With DFT (r2SCAN), we obtain for GaGe2Si2As (space group P3m1) a magnetic moment per formula unit of 0.00 μB. Calculations on MnFeCo₂₀Ni₂ (space group Amm2, no. 38) with BEEF-vdW (remark: another spin order may be lower) yield a total spin moment per formula unit of 36.99 μB. With r2SCAN+rVV10, we obtain for LiInHfTeSe₆ (space group C2, no. 5) a net magnetic moment of 0.00 μB/formula unit. Calculations on Ni3O2(BO3) (space group P2/m) with DFT (r2SCAN) (remark: the magnetic order is undecided) yield a magnetic moment per formula unit of 1.00 μB.